Calculated properties

triclinic MgK4P14 (space group P-1) (temperature: 300) was studied in Boltzmann equation in PET-MAD, on a structure that the potential relaxed and DFT didn't, where its average fractional linewidth Γ/ω at room temperature from the phonon BTE with an ML potential equals 9.92 %.